Calculated properties

With GGA-PBE, we obtain for CNNbW (P3m1, trigonal) an electronic DOS in a window of about ±0.2 eV centered on the Fermi energy of 0.136 states/eV per atom.

Calculations on BH4K (F-43m, cubic) with r²SCAN yield a highest piezoelectric coupling k² for thickness-longitudinal vibration of 4.7 %, a maximum longitudinal piezoelectric coefficient d33 of 14.7 pC/N, a largest e33 over all crystal orientations of 0.18 C/m2, a largest thin-film transverse piezoelectric coefficient e31,f of 0.16 C/m2, a highest longitudinal piezoelectric g constant of 402.0 mV m/N and a maximum piezoelectric energy-harvesting FOM (e31,f)²/(ε_0ε_r) of 0.8 GPa.